Simulation summary

Immm RbO(001) on P-4m2 InGaAs2(100) [zincblende (110)] / r2SCAN+rVV10 / separation work: 0.41 J/m² / shortest interatomic distance across the interface: 3.59 angstrom / interface dipole: -2.91 eV
P63/mmc InGaO3(10-12) on Fm-3m LuN(100) / r2SCAN+rVV10 / separation work: 1.91 J/m² / shortest interatomic distance across the interface: 2.11 angstrom / interface dipole: 2.75 eV
P$_2$O$_5$(100)/RbI(100) stack / r2SCAN+rVV10 / separation work: 0.122 J/m² / shortest interatomic distance across the interface: 2.93 angstrom / interface dipole: 0.0314 eV
NaI(110)/IrP$_3$(110) stack / r2SCAN+rVV10 / separation work: 0.779 J/m² / shortest interatomic distance across the interface: 2.64 angstrom / interface dipole: -0.714 eV
SrAs(10$\bar{1}$0)/tetragonal GeO$_2$(110) stack / r2SCAN+rVV10 / separation work: 1.49 J/m² / shortest interatomic distance across the interface: 2.44 angstrom / interface dipole: -2.80 eV
NiGe(101)/InSe(0001) (P6$_3$/mmc) stack / r2SCAN+rVV10 (remark: this method failed a lab check: work of separation) / separation work: 0.67 J/m²
hexagonal Si$_3$N$_4$(0001)/Ar(111) stack / r2SCAN+rVV10 / separation work: 0.153 J/m² / shortest interatomic distance across the interface: 3.51 angstrom / interface dipole: 0.130 eV
Ge(111)/SiO$_2$(001) (I$\bar{4}$2d) stack / r2SCAN+rVV10 / separation work: 1.33 J/m² / shortest interatomic distance across the interface: 1.80 angstrom / interface dipole: -2.47 eV
P63/mmc RhTe(10-10) on P212121 Rb2S5(001) / r2SCAN+rVV10 (remark: this method failed a lab check: work of separation) / separation work: 0.29 J/m²
Ag2BaSnSe4(001) [I222]/boron nitride (110) [F-43m] / r2SCAN+rVV10 / separation work: 0.422 J/m² / shortest interatomic distance across the interface: 2.24 angstrom / interface dipole: -0.914 eV
Pnnm RuP2(010) on Fm-3m RbI(110) / r2SCAN+rVV10 / separation work: 0.51 J/m² / shortest interatomic distance across the interface: 3.05 angstrom / interface dipole: 1.33 eV
AlF$_3$(11$\bar{2}$0)/ScF$_3$(110) stack, lattice match 2 / r2SCAN+rVV10 / separation work: 1.41 J/m² / shortest interatomic distance across the interface: 1.79 angstrom / interface dipole: 0.494 eV